Within HSE06, Fe13Ge3 (space group Pm-3m) is found to have a magnetic moment per atom of 2.35 μ_B/atom. Within LC-ωPBE, CaPdF6 (space group Fm-3m) (+2% biaxial strain in the (111) plane) is found to have a calculated minimum direct energy gap of 10.17 eV. Within r²SCAN, Ba7Sc6Al2O19 (space group P63/mmc) is found to have a dE_g/dP of 12.2 meV/GPa, a calculated dE_g/d ln V of -1.47 eV, a calculated aV (lowest direct gap) of -1.47 eV and a bulk modulus B of 121 GPa. Within r2SCAN+rVV10, CuTaF8 (space group C2221) is found to have a D_calc of 4.95 g/cm^3, a decomposition energy (negative if stable) of 23 meV per atom and a crystal binding energy relative to isolated atoms of 4.71 eV per atom. Within r2SCAN+rVV10, gallium arsenide (110)/silicon(100), fit 2 is found to have a shortest interatomic distance across the interface of 2.32 angstrom. tetragonal AlO16Rh3Sr8 (space group No. 121) was studied in r²SCAN, where its magnetic moment per atom equals 0.00 μ_B/atom. Al2Ga2P2BiSb (space group Pmm2) was studied in PBEsol, where its mean density of states in a window of roughly ±0.2 eV centred on EF equals 0.026 states/eV per atom, its polycrystalline shear modulus in the Voigt-Reuss-Hill approximation equals 34.05 GPa, its Young's modulus (Voigt–Reuss–Hill average) equals 86.43 GPa, its Voigt-Reuss-Hill Poisson ratio ν_VRH equals 0.269, its longitudinal acoustic velocity (polycrystalline average) equals 4.694 km s⁻¹ and its vt (polycrystal) equals 2.638 km s⁻¹. orthorhombic CoNiTa4 (space group No. 67) was studied in PET-OMat-S (machine-learned potential), where its E_f equals -0.24 eV per atom. tetragonal ordered Mg0.5Hg0.25Zn0.25Se (space group No. 121) was studied in GLLB-SC, where its effective mass of electrons equals 0.16 mₑ. cubic MgRhRuZr (space group No. 216) was studied in PET-OMat-S (machine-learned potential), where its lowest zone-center optical phonon frequency (negative if imaginary) equals 154.8 cm^-1. Within r²SCAN, tetragonal ordered BeGe0.5Si0.5As2 (space group No. 82) is found to have a shortest Be–As distance of 2.25 angstrom, a shortest Si–As distance of 2.37 angstrom and a shortest Ge–As distance of 2.43 angstrom. Within r²SCAN, Hf5ZrRu6 (space group Cmmm) is found to have an interband ε2 at 3 eV of 18 and an interband ε2 at 5 eV of 16.